Simulation summary

crystal; space group; case; method; remark; result
Si₂N₂O (disilicon dinitride oxide); Cmc2₁; pair made of C incorporated on the N sublattice and a missing N atom (C_N–v_N); HSE06; "C_N–v_N(0) can rearrange into a lower defect; C_N–v_N can rearrange into a lower defect; v_N(0) can rearrange into a lower defect; v_N can rearrange into a lower defect"; "binding energy (positive if they attract) (Fermi level at mid-gap) 1.04 eV; binding energy (positive if they attract) (between neutral defects) 1.66 eV"
TlNF; P2₁/c; -; r2SCAN+rVV10 shifted to the HSE06 gap; -; "refractive index at long wavelengths 1.81; electronic permittivity 3.27; refractive index at 589 nm 1.86; birefringence at long wavelengths 0.104; birefringence at 589 nm 0.121; Abbe number 21"
Mg₃TeO₆ (magnesium orthotellurate); R3; interstitial O (Oᵢ), at the chemical potential limit most favorable to the defect; r2SCAN with HSE06 band edges; -; "formation energy with Fermi level at valence band top (charge +1) 2.12 eV; formation energy with Fermi level at valence band top (charge 0) 3.48 eV; formation energy with Fermi level at valence band top (charge -1) 7.68 eV; formation energy with Fermi level at valence band top (charge -2) 12.14 eV"
intermetallic Ba₄AuSn; C2/c; -; r²SCAN; -; net spin moment (with spin-orbit coupling) 0.17 μB per formula unit